Sn2Ge4Te7 [R-3m, No. 166], neutral missing Ge atom, Ge-rich by r2SCAN+rVV10 -> formation energy 0.5 eV
BaSn2Ge2 [I4/mmm, No. 139], neutral missing Ba atom, 25-atom cell, from the pure elements by DFT-HSE06 (remark: doubtful: it includes the strain energy of another functional's geometry) -> formation energy 2.8 eV